Sr3Pd2P4 in C2/m was studied in r²SCAN, where its N(EF) equals 0.35 per eV per atom. Within r²SCAN, the magnesium scandium niobium nitride Mg2ScNbN4 in #10 is found to have a distance to the convex hull of 33 meV atom⁻¹, a cohesion energy of 5.57 eV per atom and a density ρ of 4.71 g/cc. The 119Sn Mössbauer spectrum of La4RuSn2 intermetallic in #12 was studied in r²SCAN, where its isomer shift at Sn nuclei (CaSnO3 or SnO2 standard) equals 1.97 mm/s, its Sn quadrupole splitting equals -1.71 mm/s, its electric field gradient (EFG) Vzz at tin nuclei equals 20.6 ×10²¹ V/m² and its EFG asymmetry parameter η at the Sn site equals 0.06. Within r²SCAN, amorphous Ir26Ta17Zr57 (remark: a learned potential made the glass) is found to have a density ρ of 11.0 g/cc. TiNbPtAl5 in Pmm2 was studied in GGA-PBEsol, where its lowest ω_opt(Γ) (< 0 if imaginary) equals 99.22 cm-1, its electron-phonon coupling parameter equals 0.289 and its mean free path of electrons at 300 K equals 6.630 nm. Within r2SCAN + SOC, holes in FeAsP in P21/c (remark: The undoped crystal's own electrons and holes change the coefficient by 10 μV/K or more up to 10¹⁹ per cm³ at 600 K and up to 10²⁰ at 900 K, and the second set's often at heavier doping and lower temperature too. Those values, of which some even have their sign reversed, hang on the gap, and on giving electrons and holes the same relaxation time. r2SCAN usually makes a gap too narrow) is found to have a Seebeck coefficient S at T = 900 K and doping concentration 1e+18 cm⁻³ of -158 μV/K, a Seebeck coefficient S at T = 900 K and doping concentration 1e+19 cm⁻³ of -109 μV/K, a Seebeck coefficient S at T = 900 K and doping concentration 1e+20 cm⁻³ of 273 μV/K and a Seebeck coefficient S at T = 900 K and doping concentration 1e+21 cm⁻³ of 266 μV/K. YZrPb intermetallic in #129 was studied in DFT-LDA, where its density of states N(E) averaged over approximately EF ± 0.2 eV equals 0.833 states/eV per atom. Within r²SCAN, the lanthanum scandium tin carbide La2ScSnC in #123 is found to have an average volume per atom of 25.4 Å³ per atom. Within r²SCAN, Sc3PTe2 in #139 (remark: without LO-TO splitting) is found to have a highest optical phonon frequency at Γ of 406 cm-1. the sodium copper nickel fluoride NaCuNi2F8 in #65 was studied in r2SCAN+U, where its electron band mass equals 2.10 mₑ. Within r2SCAN+rVV10, the cesium beryllium neptunium chloride CsBe2NpCl8 in #148 is found to have a formation enthalpy of -2.07 eV per atom. Within r2SCAN+rVV10, amorphous As8Ge28Se40Si24 (remark: a learned potential made the glass; this method failed its lab check; its conductivities tend to be low) is found to have a κAF at 300 K of 0.206 W/mK and a thermal diffusivity at 300 K of 0.142 mm²/s. Within r2SCAN+rVV10, SmSI in R-3m (at 300 K) is found to have a cutoff frequency for 50% of the phonon heat transport of 36 cm-1 and a cutoff frequency for 90% of the phonon heat transport of 94 cm-1. the tantalum rhodium silicide Ta2RhSi2 in #127 was studied in PET-OMat-S (machine-learned potential) (remark: doubtful: it relaxed to a cell whose proportions differ from the given one's by over 8%), where its lowest ω_opt(Γ) (< 0 if imaginary) equals 31.49 cm-1. Within r²SCAN, Mg3NiPd2Ga3 intermetallic in #189 is found to have a number of 3d electrons per nickel atom in filled states of 8.9, a DOS-weighted average of E − EF over occupied Ni 3d states of -1.98 eV, a number of 4d electrons per palladium atom in filled states of 9.5, a DOS-weighted average of E − EF over occupied Pd 4d states of -3.38 eV, a number of 4s electrons per gallium atom in filled states of 1.4 and a DOS-weighted average of E − EF over occupied Ga 4s states of -6.37 eV. Mg_Ge in α-quartz GeO2 was studied in HSE (remark: the host may rearrange around Mg_Ge(0)), where its E(0/-1) - E_VBM equals 2.44 eV and its E_CBM - E(0/-1) equals 3.02 eV. TiPd4 intermetallic in #87 was studied in PET-MAD-S 1.6 (machine-learned potential), where its bulk modulus B equals 160 GPa. Within r²SCAN, Y2PtGeSi in #12 is found to have a saturation magnetic polarisation Js of 0.056 T and a Fermi-level spin polarization of 53 %. Ba8Ta7O24 in P3m1 was studied in r²SCAN, where its shear modulus of elasticity equals 62 GPa and its Young modulus equals 160 GPa. ZnBe3Se4 in I-42m (temperature: 300) was studied in Boltzmann equation in r2SCAN, where its direction-averaged lattice contribution to the thermal conductivity at 300 K from Boltzmann transport theory at the r2SCAN level equals 25.88 W/mK, its lattice thermal conductivity along the least conductive direction at 300 K (r2SCAN) equals 25.4 W/mK, its anisotropy factor κ_lat(max)/κ_lat(min) at T = 300 K from the BTE with the r2SCAN meta-GGA equals 1.03, its mean relative phonon linewidth at 300 K (BTE, r2SCAN) equals 0.47 % and its coherence fraction κC/(κP + κC) at 300 K from r2SCAN BTE calculations equals 0.55 %. Within r2SCAN + SOC, electrons in Rb4OBr2 in #139 (remark: The undoped crystal's own electrons and holes change the coefficient by 10 μV/K or more up to 10¹⁸ per cm³ at 900 K, and the second set's often at heavier doping and lower temperature too. Those values hang on the gap, and on giving electrons and holes the same relaxation time. r2SCAN usually makes a gap too narrow. HSE06 gives these bands a gap of 1.70 eV) is found to have a Seebeck coefficient S at T = 600 K and doping concentration 1e+18 cm⁻³ of -469 μV/K, a Seebeck coefficient S at T = 600 K and doping concentration 1e+19 cm⁻³ of -275 μV/K and a Seebeck coefficient S at T = 600 K and doping concentration 1e+20 cm⁻³ of -108 μV/K. the nickel iridium fluoride NiIr2F9 in #150 was studied in r²SCAN, where its elongation ratio of the Wulff shape equals 1, its flatness of the equilibrium crystal habit equals 1.01, its Wulff area fraction of the main facet family equals 64 %, its average surface energy of the equilibrium crystal shape equals 0.55 J m⁻², its 5 nm particle formation energy equals -1.658 eV per atom and its sphericity Ψ of the equilibrium particle shape equals 0.90. Within r2SCAN with HSE06 band edges, N_O in magnesium vanadium oxide Mg3V2O8 in #166 (lattice site 18h, frac. coords 0.15 0.85 0.58, in the growth limit where the defect forms most readily) is found to have an E_form at the VBM (q = +3) of -0.01 eV, an E_form at the VBM (q = +2) of 0.87 eV, an E_form at the VBM (q = +1) of 1.92 eV, an E_form at the VBM (q = 0) of 3.39 eV and an E_form at the VBM (q = -1) of 6.05 eV. Within r²SCAN, Fe4NiPd2Pt2 intermetallic in #12 is found to have a free-carrier plasma frequency of 5.11 eV, a root mean square (RMS) electron velocity on the Fermi surface of 4.78 ×10⁵ m/s, a ρ0λ product of 12.3 ×10⁻¹⁶ Ω m², an ωp,min of 4.77 eV, a Drude plasma energy (maximum over directions) of 5.34 eV and a product of resistivity and electron mean free path along the most favourable axis of 10.2 ×10⁻¹⁶ Ω m². ScPtZn4 intermetallic in #51 was studied in r²SCAN, where its real part of the dielectric constant at a wavelength of 633 nm equals -4.5 and its imaginary permittivity ε″ at 633 nm equals 20. Within r2SCAN+rVV10, amorphous HfLaZrOxNy (Hf:La:Zr = 50:39:11, O:N = 87:13) (remark: a learned potential made the glass) is found to have a harmonic phonon specific heat at 500 K of 0.340 J/(g K) and a harmonic phonon specific heat at 600 K of 0.349 J/(g K). Within r²SCAN, Ga4SiO8 in #12 is found to have a ν of the strongest IR band of 366 cm-1, a maximum IR mode intensity of 2044 km/mol, a summed IR intensity ΣI_IR of 9518 km/mol and a highest polar LO phonon frequency of 949 cm-1. Within HSE06+BSE, the sodium lithium zirconium fluoride NaLiZrF6 in #149 (in the NaLiTiF6 lattice) is found to have an Eb (lowest direct exciton) of 3.281 eV, an optical gap (lowest bright exciton) of 6.375 eV and a n(589 nm) with excitonic effects of 1.575. Within r2SCAN+rVV10, Y6PdSb2 in P-62m is found to have a number of 4d electrons per yttrium atom in filled states of 2.1, a DOS-weighted average of E − EF over occupied Y 4d states of -1.84 eV, a number of 4d electrons per palladium atom in filled states of 9.2, a DOS-weighted average of E − EF over occupied Pd 4d states of -3.58 eV, a number of 5s electrons per antimony atom in filled states of 1.5 and a DOS-weighted average of E − EF over occupied Sb 5s states of -9.94 eV. Within HSE, Tl_Ga in Mg6ZnGa intermetallic in #139 (1 out of 5) is found to have a substitutional energy of 0.32 eV. Within r²SCAN, Pd3Cu3In2 in Pmmm is found to have a free-carrier plasma frequency of 5.65 eV, a root mean square (RMS) electron velocity on the Fermi surface of 8.37 ×10⁵ m/s, a ρ0λ product of 13.7 ×10⁻¹⁶ Ω m², an ωp,min of 4.71 eV, a Drude plasma energy (maximum over directions) of 6.47 eV and a product of resistivity and electron mean free path along the most favourable axis of 10.8 ×10⁻¹⁶ Ω m². Within r²SCAN, V3Ni9Cu2 intermetallic in #65 is found to have a density ρ of 8.75 g/cc, a cohesion energy of 4.70 eV per atom and an electronic density of states at the Fermi level N(EF) of 0.554 per eV per atom.